DFT results

Within DFT (r2SCAN), LaMn5P3 (space group Cmcm) is found to have a density of states at the Fermi level of 0.41 per eV per atom.
a low-pressure Mg3BN3 (10-10)/cubic ZrO2 (110) junction was studied in r2SCAN+rVV10 with HSE06 band edges, where its valence band offset of Mg3BN3 with respect to ZrO2 equals 1.51 eV and its conduction band offset of Mg3BN3 with respect to ZrO2 equals -0.91 eV.
Within DFT (r2SCAN), Sr2PdPtAl4 (space group #38) is found to have a L* of 75, an a* of 7, a CIELAB b* of 9 and a colour coordinate C* (CIELAB) of 11.
Within DFT (r2SCAN), Tl2CeOs3O12 (space group #166) is found to have a formation energy of -1.44 eV/atom.
Within hybrid DFT (HSE06), Sc3Ti3Ru2Al4 (space group #139) (shear strain of +6.75% between the [100] and [001] directions) is found to have a wavenumber of the lowest-lying optical phonon at the Brillouin zone centre (negative if imaginary) of 119.2 cm⁻¹.
Within hybrid DFT (HSE06), ScInGa2O6 (space group #44) is found to have a formation energy of -2.31 eV/atom.
O vacancy in SrZr(PO4)2 (space group P-1) (site 2i at 0.31 0.9 0.58, in the growth that favours it most) was studied in r2SCAN with HSE06 band edges (remark: further charges may be stable), where its defect formation energy at the valence band maximum (q = +2) equals -4.92 eV, its defect formation energy at the valence band maximum (q = +1) equals -1.44 eV and its defect formation energy at the valence band maximum (q = 0) equals 1.21 eV.
Within DFT (r2SCAN), MnPd8Bi2 (space group #71) is found to have a density of states at the Fermi level with spin-orbit coupling of 0.34 per eV per atom.
SnF4 (space group #139) was studied in r2SCAN and r2SCAN+rVV10, where its low-frequency dielectric constant equals 8.4.
ScCuZnP2 (space group P3m1) (temperature: 300) was studied in Boltzmann equation in PET-MAD, on a structure that the potential relaxed and DFT didn't, where its mean lattice thermal conductivity κL at 300 K (BTE, machine learning potential) equals 3.58 W/m·K, its MLIP-BTE lattice thermal conductivity κL in the best-conducting direction at 300 K equals 3.90 W/m·K, its lowest principal lattice thermal conductivity (LTC) at 300 K from a phonon BTE calculation with a machine learning potential (MLP) equals 2.94 W/m·K, its max/min LTC anisotropy at 300 K (MLIP-BTE) equals 1.33, its MLIP-BTE average κ_lat at 300 K with no isotope scattering equals 3.62 W/m·K and its average phonon linewidth as a percentage of frequency at 300 K from a BTE calculation with a machine learning potential (MLP) equals 2.63 %.
OsGa2 (space group #139) (in the unit cell of OsAl2) was studied in hybrid DFT (HSE06), where its computed minimum direct band gap equals 1.802 eV.
Sc2Pt (space group Pnma) was studied in DFT (r2SCAN), where its bulk elastic modulus equals 97 GPa.
W9Re2N18 (space group P-62m) was studied in DFT (r2SCAN), where its density equals 12.60 g/cm^3, its energy above the convex hull of competing phases equals 99 meV per atom, its crystal binding energy relative to isolated atoms equals 6.31 eV/atom and its N(EF) equals 0.17 per eV per atom.
Rb2PdPt (space group #11) was studied in a learned potential, on a structure that the potential relaxed and DFT didn't, where its V_MLIP (MLIP-relaxed geometry, not DFT-relaxed) equals 32.65 Å³ per atom, its MLFF formation energy E_form of the MLFF-optimised structure without DFT re-optimisation equals 0.203 eV/atom and its MLIP energy above competing phases (MLIP-relaxed structure, no DFT relaxation) equals 238 meV per atom.
Within r2SCAN+rVV10, I4/mmm Sr3Ti2O7(001) on Fm-3m CaF2(111) is found to have a work of interfacial separation of 0.484 J/m2, a shortest distance across the interface of 2.46 Å and an interface dipole potential step ΔV of -0.838 eV.
Ag2HgGeTeS3 (space group #8) was studied in r2SCAN+rVV10 and r2SCAN (remark: signs depend on the cell's orientation), where its piezoelectric strain coefficient d11 equals -4.0 pC/N, its piezoelectric strain coefficient d12 equals 3.6 pC/N, its piezoelectric strain coefficient d13 equals 4.9 pC/N, its piezoelectric strain coefficient d15 equals 18.6 pC/N, its piezoelectric strain coefficient d24 equals -25.6 pC/N and its piezoelectric strain coefficient d26 equals 3.4 pC/N.
SrAg2TiS4 (space group #23) was studied in r2SCAN shifted to the HSE06 gap, where its computed onset energy in excess of the band gap Eg equals 0.01 eV, its lowest photon energy with direct absorption coefficient α_dir ≥ 10 μm⁻¹ equals 2.26 eV, its α_direct at λ = 589 nm equals 6.3 per μm and its ideal PCE at 0.5 μm absorber thickness (direct transitions only) equals 30.5 %.
Within TPSS, Cs2KRbAgAuP2 (space group #1) is found to have a computed bandgap of 1.02 eV.
NaYSnCl6 (space group #163) was studied in hybrid DFT (HSE06), where its computed minimum direct band gap equals 4.40 eV, its computed energy gap including spin-orbit interaction equals 4.06 eV and its computed smallest same-k valence-to-conduction gap with SOC equals 4.17 eV.
Within DFT (r2SCAN), La3Ni2B2N3 (space group I4/mmm) is found to have a relative width of the superconducting gap distribution on the Fermi surface in r2SCAN, with any spin-orbit coupling correction of 69 %, a defect-free London length λL calculated with r2SCAN, including the spin-orbit correction if any of 57 nm, a coherence length ξ of the defect-free superconductor from r2SCAN, with any correction for spin-orbit interaction of 360 nm, a λ⟨ω²⟩ (r2SCAN, with any SOC correction) of 651 meV² and an ω_log (r2SCAN, with any SOC correction) of 26.7 meV.
Within DFT (r2SCAN), Na3PtH4 (space group #63) is found to have an interband imaginary permittivity ε″ at 0.5 eV of 5.8, an interband imaginary permittivity ε″ at 0.75 eV of 2.9, an interband imaginary permittivity ε″ at 1 eV of 1.7, an interband imaginary permittivity ε″ at 1.25 eV of 1.5, an interband imaginary permittivity ε″ at 1.5 eV of 1.8 and an interband imaginary permittivity ε″ at 2 eV of 1.1.
A molybdenum-on-tellurium antisite (MoTe) in MoTeO6 (space group #148) was studied in r2SCAN with HSE06 band edges, where its number of unpaired electrons in the +3 charge state equals 1, its number of unpaired electrons in the +2 charge state equals 0.00 and its number of unpaired electrons in the 0 charge state equals 0.00.
Ga4AlP4As (space group I-4m2) was studied in SCAN+rVV10, where its conduction-band effective mass equals 0.35 mₑ.
HfF4 (space group #15) was studied in r2SCAN shifted to the HSE06 gap, where its long-wavelength refractive index equals 1.58, its optical dielectric constant equals 2.49, its n(589 nm) equals 1.59, its birefringence in the long-wavelength limit equals 0.041, its birefringence Δn at 589 nm equals 0.043 and its Abbe's number equals 91. As measured, it has a size of the birefringence of 0.04 (at 589 nm).